DFT results

| formula | space group | method | cell volume V [Å³] | number of atoms in the cell |
|---|---|---|---|---|
| Cl4Zr | P2/c | PET-MAD (a learned potential that was trained on r²SCAN), at its own relaxed structure and not DFT's | 292.1 | 10 |